Calculations on cubic Nb$_{6}$InSb (#200) with isotropic Eliashberg theory in PBEsol, with spin-orbit coupling yield a superconducting critical temperature T$_{c}$ (isotropic Migdal–Eliashberg, SOC included) of 13.9 K.